Simulation summary

crystal & space group & functional & volume of the conventional unit cell (Z = 1) [Å³] \\
\hline
Rb$_{4}$WS$_{4}$ & P-43m & DFT (PBEsol) & 287.3 \\